| crystal | space group | theory | remark | result |
|---|---|---|---|---|
| FeCo₂Ga intermetallic | P4/mmm, no. 123 | PBEsol | - | elastic constant C12 96.56 GPa; elastic constant C13 184.9 GPa; elastic constant C33 248.5 GPa; elastic constant C44 147.2 GPa; largest spin moment on one atom 2.725 μB; magnetocrystalline anisotropy (positive for an easy axis) -0.055 meV/atom |
| FeIr₂Zn intermetallic | P4/mmm, no. 123 | PBEsol | not the ground state | elastic constant C12 107.3 GPa; elastic constant C13 202.5 GPa; elastic constant C33 329.4 GPa; elastic constant C44 121.6 GPa; largest spin moment on one atom 1.600 μB; Poisson's ratio (Hill average) 0.306 |
| MgNbCo₂ intermetallic | Fm-3m, no. 225 | r2SCAN | - | elastic constant C12 110.7 GPa; elastic constant C44 98.71 GPa; largest spin moment on one atom 0.898 μB; Poisson's ratio (Hill average) 0.268; longitudinal speed of sound in a polycrystal 6.196 km/s; transverse speed of sound in a polycrystal 3.487 km/s |